rhombohedral CuCoLu$_{2}$O$_{6}$ in R$\bar{3}$, at the lattice parameters of La$_{2}$CoCuO$_{6}$ | r²SCAN (remark: doubtful) | net magnetic moment μ 0.20 μ_B/atom
K2Tl3PuO6 in C2/m | r²SCAN+U | net magnetic moment μ 0.00 μ_B/atom
tetragonal VRb$_{2}$F$_{4}$ in I4/mmm | r²SCAN | net magnetic moment μ 0.00 μ_B/atom
tetragonal Au$_{6}$MgY$_{2}$ in I4/mmm | r²SCAN | net magnetic moment μ 0.00 μ_B/atom
Co$_{3}$Fe$_{4}$, (001) slab, ~10 Å thick ({100} of the parent cubic lattice) | PBEsol | net magnetic moment μ 2.39 μ_B/atom
monoclinic FeCa$_{2}$N$_{2}$ (001) in C2/m, 16.9 Å thin film | PBEsol (remark: not the ground state) | net magnetic moment μ 0.39 μ_B/atom
monoclinic RuFeV$_{2}$As$_{2}$ in Pm | r²SCAN | net magnetic moment μ 0.00 μ_B/atom
A15 Cr3Ga in Pm-3n | revPBE+D3 | net magnetic moment μ 0.00 μ_B/atom
orthorhombic Pt$_{3}$Ni$_{3}$Mn$_{2}$ in Pmmm | r²SCAN | net magnetic moment μ 1.34 μ_B/atom
Ba4ScU3O12 in C2/m | r²SCAN+U | net magnetic moment μ 0.25 μ_B/atom
monoclinic ordered CrBr$_{0.5}$Cl$_{1.5}$ in Pm | r²SCAN+U+rVV10 | net magnetic moment μ 0.00 μ_B/atom
AgCuAl2Te4 in No. 82 | r²SCAN | net magnetic moment μ 0.00 μ_B/atom
triclinic TaBi$_{7}$O$_{16}$ in P$\bar{1}$ | r²SCAN | net magnetic moment μ 0.00 μ_B/atom
rhombohedral Os$_{2}$HfScBi$_{2}$KO$_{12}$ in R3 | HSE06 | net magnetic moment μ 0.00 μ_B/atom
Ru2MnSn in P4/mmm | r²SCAN | net magnetic moment μ 0.00 μ_B/atom
monoclinic VZrO$_{4}$ in P2/c | r²SCAN+U | net magnetic moment μ 0.00 μ_B/atom